Calculated properties

formula  symmetry  functional  result
Sr$_{6}$PdSb$_{2}$  No. 189  r²SCAN+rVV10  saturation magnetic polarisation J$_{s}$ 0.026 T; spin polarization at the Fermi level -64 %
VOF  Pnma  r²SCAN+U  saturation magnetic polarisation J$_{s}$ 0.78 T